Calculated properties

Task: estimate the r2SCAN meta-GGA result for ScNaTe2 (R-3m).
Answer: cell volume per atom 29.0 Å³ per atom

Q: What does r2SCAN meta-GGA give for Zn2Pd3Hf2 (C2/m)?
A: The reflectivity for light of wavelength 450 nm is 38 %, the reflectivity for light of wavelength 550 nm is 48 %, the reflectivity for light of wavelength 633 nm is 56 % and the reflectivity for light of wavelength 650 nm is 57 %.

Task: estimate the HSE06 + SOC result for HgAg2GeTe3Se (Cm).
Answer: conductivity-to-relaxation-time ratio (undoped, most conductive direction, 300 K) 0.00057 ×10¹⁸ per Ω m s, conductivity-to-relaxation-time ratio (undoped, most conductive direction, 600 K) 0.065 ×10¹⁸ per Ω m s, conductivity-to-relaxation-time ratio (undoped, most conductive direction, 900 K) 0.45 ×10¹⁸ per Ω m s, second-highest principal conductivity over scattering time at 300 K without doping 0.00046 ×10¹⁸ per Ω m s, second-highest principal conductivity over scattering time at 600 K without doping 0.052 ×10¹⁸ per Ω m s and second-highest principal conductivity over scattering time at 900 K without doping 0.35 ×10¹⁸ per Ω m s

Q: What does r2SCAN meta-GGA give for V5W11 (P4/mmm)?
A: The enthalpy of formation is -0.09 eV/atom.

Task: estimate the PET-OMat-S (machine-learned potential) result for Cu2TaTiGe4 (P4mm).
Answer: enthalpy of formation -0.25 eV/atom

Q: What does r2SCAN meta-GGA give for Ag2Zn3 (Immm)?
A: The product of resistivity and electron mean free path along the least favourable axis is 10.8 ×10⁻¹⁶ Ω m².

Q: What does HSE06+D3 give for green phase CuHo2BaO5?
A: The enthalpy of formation is -2.97 eV/atom.

Q: What does r2SCAN meta-GGA give for WV2 (Fd-3m)?
A: The principal component of the electric field gradient at the vanadium site is 1.44 ×10²¹ V/m², the asymmetry parameter η of the V EFG tensor is 0.00, the V NQCC (absolute value) is 1.81 MHz, the highest ν_NQR(V) is 0.389 MHz and the principal component of the electric field gradient at the tungsten site is 0.00 ×10²¹ V/m².